First-principles data

AlAu4Sn5 (C2/m, no. 12) | r2SCAN | Re(ε) at 633 nm: -16 | imaginary part of the dielectric constant at a wavelength of 633 nm: 23
Pa2AsN2 (P-3m1) | r2SCAN | N(EF) with SOC: 0.46 per eV per atom